{"compound": "TiTa3Al2C2", "space_group": "P3m1, no. 156", "method": "DFT (r2SCAN)", "DOS at E_F with SOC [per eV per atom]": 0.32, "cohesive energy E_c including the spin-orbit interaction [eV/atom]": 6.87}
{"compound": "Ni3Rh2Te8", "space_group": "C2/m, no. 12", "method": "DFT (r2SCAN)", "DOS at E_F with SOC [per eV per atom]": 0.54}
{"compound": "Y12Co5Te", "space_group": "Immm, no. 71", "method": "DFT (r2SCAN)", "DOS at E_F with SOC [per eV per atom]": 0.53}
{"compound": "MgNiPt4Ga2", "space_group": "P4/mmm, no. 123", "method": "DFT (r2SCAN)", "DOS at E_F with SOC [per eV per atom]": 0.21}
{"compound": "Ca4RhAu", "space_group": "P4/mmm", "method": "DFT (r2SCAN)", "DOS at E_F with SOC [per eV per atom]": 0.35}
{"compound": "AuTe2Cl", "space_group": "Cmcm, no. 63", "method": "r²SCAN+rVV10", "DOS at E_F with SOC [per eV per atom]": 0.07}
{"compound": "TaTeSe", "space_group": "P3m1, no. 156", "method": "r²SCAN+rVV10", "DOS at E_F with SOC [per eV per atom]": 0.63}
{"compound": "BaPd2GaSb", "space_group": "P4/nmm, no. 129", "method": "DFT (r2SCAN)", "DOS at E_F with SOC [per eV per atom]": 0.57}